DFT results

Q: What does PBEsol give for ZrNbN2 in P4/mmm (+2.25% [110]/[001] shear strain)?
A: The lowest optical phonon at the zone centre (negative if imaginary) is 160.5 cm⁻¹.

Q: What does r2SCAN give for Bi2O2S in P-3m1 ((0001) in-plane biaxial strain of +1%)?
A: The lowest optical phonon at the zone centre (negative if imaginary) is 64.57 cm⁻¹.